DFT results

r2SCAN gives tetragonal Cu₆Ca₂P₅ (space group I4/mmm) a rigidity modulus of 55.3 GPa, a modulus of elasticity in tension of 141 GPa, a Poisson ratio (ν) of 0.28, a volumetric mass density of 5.26 g cm⁻³, a bulk modulus B of 107 GPa and a universal anisotropic index of 0.64.
r2SCAN gives Fe7Ga (space group Im-3m) a rigidity modulus of 84 GPa and a modulus of elasticity in tension of 217 GPa.
r2SCAN gives Cu2SiSe2S (space group Cmc21) a rigidity modulus of 34.2 GPa, a modulus of elasticity in tension of 89.3 GPa, a Poisson ratio (ν) of 0.31, a volumetric mass density of 4.90 g cm⁻³, a bulk modulus B of 76.7 GPa and a universal anisotropic index of 0.27.
r2SCAN gives orthorhombic Cr₂PrB₆ (space group Immm) a rigidity modulus of 186 GPa, a modulus of elasticity in tension of 426 GPa, a Poisson ratio (ν) of 0.15, a volumetric mass density of 5.94 g cm⁻³, a bulk modulus B of 199 GPa and a universal anisotropic index of 0.17.
r2SCAN predicts that orthorhombic CaLaO₄B (space group Pnma) has a rigidity modulus of 38.9 GPa, a modulus of elasticity in tension of 104 GPa, a Poisson ratio (ν) of 0.33, a volumetric mass density of 4.18 g cm⁻³, a bulk modulus B of 101 GPa and a universal anisotropic index of 0.50.
r2SCAN predicts that tetragonal Mo₅Nb₄Ti (space group P4/mmm) has a rigidity modulus of 56.8 GPa, a modulus of elasticity in tension of 157 GPa, a Poisson ratio (ν) of 0.38, a volumetric mass density of 9.07 g cm⁻³, a bulk modulus B of 214 GPa and a universal anisotropic index of 1.3.
r2SCAN gives monoclinic BeB₂O₄ (space group Cc) a rigidity modulus of 179 GPa and a modulus of elasticity in tension of 434 GPa.
r2SCAN predicts that orthorhombic Al₆Fe (space group Cmcm) has a rigidity modulus of 66.9 GPa, a modulus of elasticity in tension of 169 GPa, a Poisson ratio (ν) of 0.26, a volumetric mass density of 3.52 g cm⁻³, a bulk modulus B of 118 GPa and a universal anisotropic index of 0.42. In experiments on it, the density is 3.407 g/cm³ (X-ray).